DFT results

chalcopyrite ZGP (I-42d) by a model fitted to full electron-phonon transport (PBEsol, on bands fitted to HSE06's, with spin-orbit coupling) => optimal orientation-averaged p-type S²σ from a model fitted to full e-ph matrix elements 24 μW/(cm K²)